Simulation summary

r²SCAN predicts that Ga₂O₅Si (P-1) has a formation energy of -2.41 eV per atom. r²SCAN+rVV10 shifted to the HSE06 gap gives CeITe (Pmmn) a calculated onset above band gap of 0.60 eV, an onset of direct absorption at 10 per μm of 3.83 eV, a direct absorption at 589 nm of 0.00 per μm and an efficiency of an ideal solar cell 0.5 μm thick by direct absorption of 4.1 %.